Calculated properties

## K3EuF7 [#8]
DFT (r2SCAN) results
CBM effective mass: 38.00 m_0

## La2OCl3 [C2/m]
r²SCAN+rVV10 results
CBM effective mass: 5.60 m_0

## RbSi3BO8 [#5]
DFT (r2SCAN) results
CBM effective mass: 0.51 m_0

## KTaVO5 [#15]
r²SCAN+U results
CBM effective mass: 3.80 m_0

## Cd2NiTeO6 [#14]
r²SCAN+U results
CBM effective mass: 0.25 m_0

## LaZnInS3 [Pnma]
DFT (r2SCAN) results
CBM effective mass: 0.63 m_0

## Ca2ZnF6 [#164]
DFT (r2SCAN) results
CBM effective mass: 0.55 m_0

## YAlPAs [#160]
MS1 results
CBM effective mass: 1.51 m_0

## Pb2Mg2SSe3 [#99], -1.5% biaxial strain in the (110) plane
GLLB-SC results
CBM effective mass: 0.34 m_0

## Ba2ZrTiO6 [#99], 2 + 2 superlattice
MS-PBEl results
CBM effective mass: 0.74 m_0

## C12H36Cl12O6S6Tc3 [#2], at 3 GPa
vdW-DF-cx results
remark: doubtful
CBM effective mass: 4.81 m_0

## NaLaTi2O6 (sodium lanthanum titanate) [#146]
DFT (r2SCAN) results
CBM effective mass: 1.20 m_0

## C10H8Cl2N2OPb [#5]
r²SCAN+rVV10 results
CBM effective mass: 7.30 m_0

## C26H26O8 [#2]
r²SCAN+rVV10 results
CBM effective mass: 5.50 m_0

## ScSiGeTaO8 [I-4m2], +2.4% biaxial strain in the (001) plane
DFT (PBEsol) results
CBM effective mass: 2.15 m_0

## Tl2AgBiCl6 [#225]
DFT-LDA results
CBM effective mass: 0.35 m_0